| Crystal | Functional | Remark | Result |
|---|---|---|---|
| amorphous Hf57Si35Mg8 oxide | r2SCAN+rVV10 | a learned potential made the glass; this method failed its lab check; its conductivities tend to be low | thermal conductivity (Allen-Feldman, 100 K) 0.326 W/(m·K); thermal conductivity (Allen-Feldman, 150 K) 0.447 W/(m·K); thermal conductivity (Allen-Feldman, 200 K) 0.537 W/(m·K); thermal conductivity (Allen-Feldman, 250 K) 0.603 W/(m·K); thermal conductivity (Allen-Feldman, 400 K) 0.717 W/(m·K); thermal conductivity (Allen-Feldman, 500 K) 0.756 W/(m·K) |
| glassy SnInGaOx (Sn:In:Ga = 63:29:8) | r2SCAN+rVV10 | a learned potential made the glass; this method failed its lab check; its conductivities tend to be low | thermal conductivity (Allen-Feldman, 100 K) 0.444 W/(m·K); thermal conductivity (Allen-Feldman, 150 K) 0.592 W/(m·K); thermal conductivity (Allen-Feldman, 200 K) 0.697 W/(m·K); thermal conductivity (Allen-Feldman, 250 K) 0.770 W/(m·K); thermal conductivity (Allen-Feldman, 400 K) 0.885 W/(m·K); thermal conductivity (Allen-Feldman, 500 K) 0.919 W/(m·K) |
| glassy SiNH (atomic ratio Si:N:H = 46:19:35, ρ = 1.956 g/cm³) | r2SCAN+rVV10 | a learned potential made the glass; this method failed its lab check; its conductivities tend to be low | thermal conductivity (Allen-Feldman, 100 K) 0.278 W/(m·K); thermal conductivity (Allen-Feldman, 150 K) 0.371 W/(m·K); thermal conductivity (Allen-Feldman, 200 K) 0.434 W/(m·K); thermal conductivity (Allen-Feldman, 250 K) 0.477 W/(m·K); thermal conductivity (Allen-Feldman, 400 K) 0.551 W/(m·K); thermal conductivity (Allen-Feldman, 500 K) 0.576 W/(m·K) |
| glassy La0.31Zr0.31Y0.2Ta0.18O1.84 | r2SCAN+rVV10 | a learned potential made the glass; this method failed its lab check; its conductivities tend to be low | thermal conductivity (Allen-Feldman, 600 K) 0.911 W/(m·K) |
| glassy Sb0.54Se0.31Ge0.15 | r2SCAN+rVV10 | a learned potential made the glass; this method failed its lab check; its conductivities tend to be low | thermal conductivity (Allen-Feldman, 600 K) 0.163 W/(m·K) |
| glassy silicon aluminum oxynitride (Si0.68Al0.32O0.439N0.934) | r2SCAN+rVV10 | a learned potential made the glass; this method failed its lab check; its conductivities tend to be low | thermal conductivity (Allen-Feldman, 100 K) 0.488 W/(m·K); thermal conductivity (Allen-Feldman, 150 K) 0.781 W/(m·K); thermal conductivity (Allen-Feldman, 200 K) 1.01 W/(m·K); thermal conductivity (Allen-Feldman, 250 K) 1.17 W/(m·K); thermal conductivity (Allen-Feldman, 400 K) 1.47 W/(m·K); thermal conductivity (Allen-Feldman, 500 K) 1.58 W/(m·K) |
| glassy Se0.49As0.38Ge0.13 | r2SCAN+rVV10 | a learned potential made the glass; this method failed its lab check; its conductivities tend to be low | thermal conductivity (Allen-Feldman, 100 K) 0.139 W/(m·K); thermal conductivity (Allen-Feldman, 150 K) 0.147 W/(m·K); thermal conductivity (Allen-Feldman, 200 K) 0.151 W/(m·K); thermal conductivity (Allen-Feldman, 250 K) 0.153 W/(m·K); thermal conductivity (Allen-Feldman, 400 K) 0.156 W/(m·K); thermal conductivity (Allen-Feldman, 500 K) 0.156 W/(m·K) |
| amorphous Hf52Zr24Ta15Al9 oxide | r2SCAN+rVV10 | a learned potential made the glass; this method failed its lab check; its conductivities tend to be low | thermal conductivity (Allen-Feldman, 600 K) 1.02 W/(m·K) |
| glassy B-Si-C (40 at.% Si and 14 at.% C, balance B, ρ = 2.492 g/cm³) | r2SCAN+rVV10 | a learned potential made the glass; this method failed its lab check; its conductivities tend to be low | thermal conductivity (Allen-Feldman, 100 K) 0.427 W/(m·K); thermal conductivity (Allen-Feldman, 150 K) 0.629 W/(m·K); thermal conductivity (Allen-Feldman, 200 K) 0.763 W/(m·K); thermal conductivity (Allen-Feldman, 250 K) 0.852 W/(m·K); thermal conductivity (Allen-Feldman, 400 K) 0.985 W/(m·K); thermal conductivity (Allen-Feldman, 500 K) 1.02 W/(m·K) |
| glassy Se0.62Sb0.28Te0.1 | r2SCAN+rVV10 | a learned potential made the glass; this method failed its lab check; its conductivities tend to be low | thermal conductivity (Allen-Feldman, 100 K) 0.147 W/(m·K); thermal conductivity (Allen-Feldman, 150 K) 0.156 W/(m·K); thermal conductivity (Allen-Feldman, 200 K) 0.159 W/(m·K); thermal conductivity (Allen-Feldman, 250 K) 0.161 W/(m·K); thermal conductivity (Allen-Feldman, 400 K) 0.163 W/(m·K); thermal conductivity (Allen-Feldman, 500 K) 0.164 W/(m·K) |
| amorphous Ta54Hf25Zr21 oxide | r2SCAN+rVV10 | a learned potential made the glass; this method failed its lab check; its conductivities tend to be low | thermal conductivity (Allen-Feldman, 100 K) 0.380 W/(m·K); thermal conductivity (Allen-Feldman, 150 K) 0.519 W/(m·K); thermal conductivity (Allen-Feldman, 200 K) 0.623 W/(m·K); thermal conductivity (Allen-Feldman, 250 K) 0.701 W/(m·K); thermal conductivity (Allen-Feldman, 400 K) 0.833 W/(m·K); thermal conductivity (Allen-Feldman, 500 K) 0.876 W/(m·K) |
| glassy Al0.65Ta0.35O1.85 | r2SCAN+rVV10 | a learned potential made the glass; this method failed its lab check; its conductivities tend to be low | thermal conductivity (Allen-Feldman, 100 K) 0.360 W/(m·K); thermal conductivity (Allen-Feldman, 150 K) 0.534 W/(m·K); thermal conductivity (Allen-Feldman, 200 K) 0.667 W/(m·K); thermal conductivity (Allen-Feldman, 250 K) 0.767 W/(m·K); thermal conductivity (Allen-Feldman, 400 K) 0.940 W/(m·K); thermal conductivity (Allen-Feldman, 500 K) 0.998 W/(m·K) |
| glassy Hf0.66Ba0.18Al0.16O1.74 | r2SCAN+rVV10 | a learned potential made the glass; this method failed its lab check; its conductivities tend to be low | thermal conductivity (Allen-Feldman, 100 K) 0.343 W/(m·K); thermal conductivity (Allen-Feldman, 150 K) 0.465 W/(m·K); thermal conductivity (Allen-Feldman, 200 K) 0.558 W/(m·K); thermal conductivity (Allen-Feldman, 250 K) 0.626 W/(m·K); thermal conductivity (Allen-Feldman, 400 K) 0.738 W/(m·K); thermal conductivity (Allen-Feldman, 500 K) 0.773 W/(m·K) |
| amorphous Al59Hf26Si15 oxynitride with 32% N | r2SCAN+rVV10 | a learned potential made the glass; this method failed its lab check; its conductivities tend to be low | thermal conductivity (Allen-Feldman, 100 K) 0.367 W/(m·K); thermal conductivity (Allen-Feldman, 150 K) 0.569 W/(m·K); thermal conductivity (Allen-Feldman, 200 K) 0.731 W/(m·K); thermal conductivity (Allen-Feldman, 250 K) 0.854 W/(m·K); thermal conductivity (Allen-Feldman, 400 K) 1.07 W/(m·K); thermal conductivity (Allen-Feldman, 500 K) 1.14 W/(m·K) |
| glassy Se0.76Sb0.17Ga0.07 | r2SCAN+rVV10 | a learned potential made the glass; this method failed its lab check; its conductivities tend to be low | thermal conductivity (Allen-Feldman, 100 K) 0.136 W/(m·K); thermal conductivity (Allen-Feldman, 150 K) 0.143 W/(m·K); thermal conductivity (Allen-Feldman, 200 K) 0.145 W/(m·K); thermal conductivity (Allen-Feldman, 250 K) 0.147 W/(m·K); thermal conductivity (Allen-Feldman, 400 K) 0.148 W/(m·K); thermal conductivity (Allen-Feldman, 500 K) 0.149 W/(m·K) |
| glassy Si0.5B0.3P0.2O1.95 | r2SCAN+rVV10 | a learned potential made the glass; this method failed its lab check; its conductivities tend to be low | thermal conductivity (Allen-Feldman, 600 K) 0.971 W/(m·K) |
| a-Si0.13C0.73H0.14 (2.051 g/cc) | r2SCAN+rVV10 | a learned potential made the glass; this method failed its lab check; its conductivities tend to be low | thermal conductivity (Allen-Feldman, 600 K) 1.45 W/(m·K) |
| glassy S0.73Ge0.17Ag0.1 | r2SCAN+rVV10 | a learned potential made the glass; this method failed its lab check; its conductivities tend to be low | thermal conductivity (Allen-Feldman, 100 K) 0.167 W/(m·K); thermal conductivity (Allen-Feldman, 150 K) 0.183 W/(m·K); thermal conductivity (Allen-Feldman, 200 K) 0.191 W/(m·K); thermal conductivity (Allen-Feldman, 250 K) 0.195 W/(m·K); thermal conductivity (Allen-Feldman, 400 K) 0.200 W/(m·K); thermal conductivity (Allen-Feldman, 500 K) 0.201 W/(m·K) |
| glassy Te0.66Si0.21Sb0.13 | r2SCAN+rVV10 | a learned potential made the glass; this method failed its lab check; its conductivities tend to be low | thermal conductivity (Allen-Feldman, 100 K) 0.112 W/(m·K); thermal conductivity (Allen-Feldman, 150 K) 0.117 W/(m·K); thermal conductivity (Allen-Feldman, 200 K) 0.119 W/(m·K); thermal conductivity (Allen-Feldman, 250 K) 0.120 W/(m·K); thermal conductivity (Allen-Feldman, 400 K) 0.121 W/(m·K); thermal conductivity (Allen-Feldman, 500 K) 0.121 W/(m·K) |
| amorphous Sb29Ge9Te62 | r2SCAN+rVV10 | a learned potential made the glass; this method failed its lab check; its conductivities tend to be low | thermal conductivity (Allen-Feldman, 100 K) 0.146 W/(m·K); thermal conductivity (Allen-Feldman, 150 K) 0.152 W/(m·K); thermal conductivity (Allen-Feldman, 200 K) 0.154 W/(m·K); thermal conductivity (Allen-Feldman, 250 K) 0.155 W/(m·K); thermal conductivity (Allen-Feldman, 400 K) 0.156 W/(m·K); thermal conductivity (Allen-Feldman, 500 K) 0.157 W/(m·K) |
| glassy Al0.78Hf0.12Sr0.1Ox | r2SCAN+rVV10 | a learned potential made the glass; this method failed its lab check; its conductivities tend to be low | thermal conductivity (Allen-Feldman, 600 K) 1.25 W/(m·K) |
| glassy SiNH (atomic ratio Si:N:H = 45:27:28, ρ = 1.981 g/cm³) | r2SCAN+rVV10 | a learned potential made the glass; this method failed its lab check; its conductivities tend to be low | thermal conductivity (Allen-Feldman, 600 K) 0.675 W/(m·K) |
| glassy Ta0.35Ti0.07Te0.58O2.17 | r2SCAN+rVV10 | a learned potential made the glass; this method failed its lab check; its conductivities tend to be low | thermal conductivity (Allen-Feldman, 100 K) 0.301 W/(m·K); thermal conductivity (Allen-Feldman, 150 K) 0.397 W/(m·K); thermal conductivity (Allen-Feldman, 200 K) 0.465 W/(m·K); thermal conductivity (Allen-Feldman, 250 K) 0.515 W/(m·K); thermal conductivity (Allen-Feldman, 400 K) 0.598 W/(m·K); thermal conductivity (Allen-Feldman, 500 K) 0.625 W/(m·K) |
| glassy Si0.38Ba0.28Pb0.22Te0.12O1.5 | r2SCAN+rVV10 | a learned potential made the glass; this method failed its lab check; its conductivities tend to be low | thermal conductivity (Allen-Feldman, 600 K) 0.417 W/(m·K) |
| glassy aluminum lanthanum oxynitride (Al0.77La0.23O1.018N0.321) | r2SCAN+rVV10 | a learned potential made the glass; this method failed its lab check; its conductivities tend to be low | thermal conductivity (Allen-Feldman, 100 K) 0.410 W/(m·K); thermal conductivity (Allen-Feldman, 150 K) 0.625 W/(m·K); thermal conductivity (Allen-Feldman, 200 K) 0.786 W/(m·K); thermal conductivity (Allen-Feldman, 250 K) 0.903 W/(m·K); thermal conductivity (Allen-Feldman, 400 K) 1.10 W/(m·K); thermal conductivity (Allen-Feldman, 500 K) 1.16 W/(m·K) |
| glassy hafnium silicon oxynitride (Hf0.5Si0.5O0.8N0.8) | r2SCAN+rVV10 | a learned potential made the glass; this method failed its lab check; its conductivities tend to be low | thermal conductivity (Allen-Feldman, 600 K) 0.866 W/(m·K) |
| amorphous Si63Al37 oxynitride with 37% N | r2SCAN+rVV10 | a learned potential made the glass; this method failed its lab check; its conductivities tend to be low | thermal conductivity (Allen-Feldman, 100 K) 0.485 W/(m·K); thermal conductivity (Allen-Feldman, 150 K) 0.756 W/(m·K); thermal conductivity (Allen-Feldman, 200 K) 0.961 W/(m·K); thermal conductivity (Allen-Feldman, 250 K) 1.11 W/(m·K); thermal conductivity (Allen-Feldman, 400 K) 1.38 W/(m·K); thermal conductivity (Allen-Feldman, 500 K) 1.47 W/(m·K) |